Task: estimate the PET-OMat-S (machine-learned potential) result for Cu2O (Pn-3m).
Answer: volume of the unit cell 78.56 Å³ and number of atoms in the cell 6

Task: estimate the r2SCAN+rVV10 result for (NO2)2(S3O10) (Cc).
Answer: cell volume V 995.6 Å³ and number of formula units Z 4

Q: What does PET-OMAD-S (machine-learned potential) give for MoP (P63/mmc)?
A: The volume of the unit cell (4 atoms) is 56.31 Å³.

Task: estimate the hybrid DFT (HSE06) result for Sr3Ag2Mg2P4 (P-3m1).
Answer: unit cell volume (11 atoms) 257.1 Å³ and volume per atom 23.37 Å³

Task: estimate the DFT (r2SCAN) result for BaPdGe2 (Pmmn).
Answer: unit cell volume 193.9 Å³, number of formula units Z 2 and volume per atom 24.24 Å³

Task: estimate the DFT (PBEsol) result for MoIr3Al2 (#123).
Answer: unit cell volume 82.66 Å³ and number of atoms in the cell 6

Q: What does DFT (r2SCAN) give for MgTi3N4 (#139)?
A: The cell volume V (Z = 2) is 151.8 Å³.

Q: What does MACE-MPA-0 (machine-learned potential) give for NiAuSn2 (#164)?
A: The unit-cell volume (4 atoms) is 81.51 Å³.